| Formula | Space group | Case | Theory | Result |
|---|---|---|---|---|
| Rb7O2Br3 | I4/mmm | - | HSE06 hybrid DFT | computed minimum vertical gap between the valence and conduction bands 1.70 eV; computed band gap including spin-orbit coupling 1.70 eV |
| Cm2PoS2 | P-3m1 | - | r2SCAN+rVV10 | CBM effective mass 1.40 m0 |
| Zn5Ba4As4O3 | I-4m2 | - | r2SCAN+rVV10 | compression modulus 65 GPa |
| chalcopyrite cadmium silicon diarsenide | - | gallium-for-cadmium substitution, x_Ga = 25% | GGA-PBEsol | computed gap between the highest occupied and lowest unoccupied levels 0.000 eV |
| Nb2W6Mo3 | C2/m | - | r2SCAN meta-GGA | computed band gap including spin-orbit coupling 0.00 eV |
| KP4N7 | Pnma | - | r2SCAN meta-GGA | electric field gradient V_zz at K -1.72 ×10²¹ V/m²; K quadrupolar asymmetry parameter η_Q 0.15; magnitude of the K quadrupole coupling constant 2.50 MHz; highest ν_NQR(K) 1.26 MHz |
| W2Mg4O9 | C2/c | - | r2SCAN+U | 5d orbital population per W atom (occupied states) 3.2; DOS-weighted average of E − E_VBM over occupied W 5d states -5.50 eV; 2p orbital population per O atom (occupied states) 5.2; DOS-weighted average of E − E_VBM over occupied O 2p states -4.65 eV |
| zinc bichromate (ZnCr2O7) | P2_1 | - | HSE06 hybrid DFT | computed minimum vertical gap between the valence and conduction bands 3.91 eV; computed band gap including spin-orbit coupling 3.90 eV |